Calculated properties

formula	space group	theory	mean La Bader volume [Å3]	mean Rh Bader volume [Å3]	mean Ga Bader volume [Å3]	mean Ge Bader volume [Å3]
GaGe3La2Rh4	P-4m2, tetragonal	r²SCAN	20.8	20.1	14.6	16.5